Computed values

When BP (No. 187) is calculated with r2SCAN, the net magnetic moment per f.u. is 0.00 μ_B.

We ran LDA on CaNi3ZnAl (No. 187) and found that its net magnetic moment is 0.00 μB/formula unit.

When KCoO2 (No. 122) is calculated with r2SCAN+U, the magnetic moment is 0.00 μB per formula unit.

We ran r2SCAN on SrCa12Bi4Se2Br10 (I4/mmm) and found that its magnetic moment is 0.00 μB per formula unit.

We ran r2SCAN+rVV10 on MgGe14MoO32 (No. 65) and found that its total spin moment is 0.00 μB/formula unit.

We ran r2SCAN+rVV10 on SrSiF6 (No. 166) and found that its total magnetic moment per formula unit is 0.00 μB.

We ran r2SCAN on NiGe6 (No. 164) and found that its magnetic moment per formula unit is 0.00 μB.

We ran r2SCAN+rVV10 on Ag2CuAsO4 (No. 1) and found that its magnetic moment is 0.00 μB per formula unit.